At the r2SCAN+rVV10 level, CsInNbCl6 [C2/c] shows a V_zz(Cs) of 9.02 ×10²¹ V/m², an asymmetry parameter η of the Cs EFG tensor of 0.40, a magnitude of the Cs quadrupole coupling constant of 0.748 MHz, a highest Cs NQR frequency of 0.158 MHz, a V_zz(In) of -6.44 ×10²¹ V/m² and an asymmetry parameter η of the In EFG tensor of 0.91.